Compound	Symmetry	Functional	Theoretical density [g/cm³]	Formation energy ΔE$_{cp}$ relative to the most competing phases [meV per atom]	Cohesion energy [eV atom⁻¹]
LaAl$_3$Br$_{12}$	P3$_1$21	r2SCAN+rVV10	3.45	10	3.56